Task: estimate the BEEF-vdW result for InAsS (P2₁/m).
Answer: unit cell volume 146.7 Å³, number of atoms in the cell 6 and volume per atom 24.45 Å³

Q: What does DFT-r2SCAN give for ZrTi₂Bi (Cmcm)?
A: The cell volume is 334.4 Å³ and the number of formula units Z is 4.

Q: What does MACE-MPA-0 (machine-learned potential) give for Y₂CuAgC (P4/mmm)?
A: The unit cell volume is 96.30 Å³ and the number of formula units Z is 1.

Q: What does PET-OMat-S (machine-learned potential) give for CoAl₇ (P2/m)?
A: The cell volume V (Z = 1) is 121.2 Å³.

Q: What does rVV10 give for C4H6O4 (P21/c)?
A: The conventional cell volume (28 atoms) is 254.9 Å³ and the volume per atom is 9.103 Å³.

Task: estimate the r2SCAN+D4 result for (XeF₅)(BF₄) (P4/n).
Answer: cell volume V 303.2 Å³ and number of atoms in the cell 22

Task: estimate the PET-MAD-S 1.6 (machine-learned potential) result for Ru₄GeSn₃ (R3).
Answer: unit cell volume (hexagonal axes) 398.0 Å³, number of formula units Z 3 and volume per atom 16.58 Å³

Task: estimate the PET-OMat-S (machine-learned potential) result for MnFePt₂ (P4/mmm).
Answer: volume of the conventional unit cell 51.71 Å³, number of atoms in the cell 4 and volume per atom 12.93 Å³

Task: estimate the DFT-r2SCAN result for LuZn₃As₃ (P6₃/mmc).
Answer: unit-cell volume (14 atoms) 292.6 Å³

Task: estimate the PET-OMat-S (machine-learned potential) result for hexagonal antiperovskite SbBa₃N (P6₃/mmc).
Answer: unit cell volume 346.4 Å³ and number of atoms in the cell 10

Q: What does OFR2 give for Cr₃NiN (P4̄m2)?
A: The unit cell volume is 52.04 Å³ and the number of formula units Z is 1.

Q: What does optB88-vdW give for Si₅C₃ (Cm)?
A: The conventional cell volume (16 atoms) is 200.3 Å³ and the volume per atom is 12.52 Å³.